| Compound | Space group | Method | Result |
|---|---|---|---|
| monoclinic Ge3Si6C | #8 | AM05 | unit cell volume (20 atoms) 376.5 Å³ |
| SnV2(PO4)3 | C2 | r²SCAN+U | volume of the unit cell (72 atoms) 943.2 Å³ |
| CsK2CrO4 | I-42m | r²SCAN+U | unit-cell volume 315.5 Å³; number of formula units Z 2 |
| monoclinic Hf2Zr2Nb3N7 | #12 | PET-OMat-S (machine-learned potential) | unit cell volume 324.6 Å³; number of atoms in the cell 28 |
| hexagonal Y2CSe | #194 | mBEEF | unit cell volume (Z = 2) 163.3 Å³ |
| monoclinic TlCo2AlO6 | #12 | r²SCAN+rVV10 | cell volume 220.0 Å³; number of formula units Z 2 |
| monoclinic BaAgMgF7 | #14 | r2SCAN | unit cell volume (Z = 4) 545.6 Å³; volume per atom 13.64 Å³ |
| cubic Mg3GeN | #221 | PET-MAD-S 1.6 (machine-learned potential) | unit cell volume 76.27 Å³; number of atoms in the cell 5; volume per atom 15.25 Å³ |
| trigonal ordered Ga0.5Al0.5P0.5Sb0.5 | #156 | PET-OMat-S (machine-learned potential) | unit cell volume 100.5 Å³; number of atoms in the cell 4 |
| tetragonal LaAgGa2Al | #119 | TM | cell volume 199.8 Å³; number of formula units Z 2; volume per atom 19.98 Å³ |
| rhombohedral Sc2Hf5O13 | #146 | r2SCAN | conventional cell volume (hexagonal axes, 120 atoms) 1354 Å³; volume per atom 11.28 Å³ |
| hexagonal NbPdSi | #194 | rSCAN | unit cell volume 91.24 Å³; number of formula units Z 2 |